Simulation summary

hybrid DFT (HSE06) run on Ba2Sb2As3P in No. 1 (remark: doubtful: it includes the strain energy of another functional's geometry) finished: excess enthalpy over a mechanical mixture of C2/m BaSbAs2 and C2/m BaSbP2 = 6.243 meV atom⁻¹